Computed values

r2SCAN meta-GGA gives Cs$_{2}$HfMo$_{3}$O$_{12}$ (C2/c, No. 15) a shear modulus of 12.9 GPa, a Young's modulus of 32.9 GPa, a Poisson ratio of 0.28, a density of 4.34 g/cm³, a hydrostatic bulk modulus of 20.9 GPa and a universal anisotropy index of 1.7.

r2SCAN+U gives ZnNi2AsO6 (P1) a shear modulus of 74.6 GPa, a Young's modulus of 198 GPa, a Poisson ratio of 0.33, a density of 6.08 g/cm³, a hydrostatic bulk modulus of 187 GPa and a universal anisotropy index of 0.67.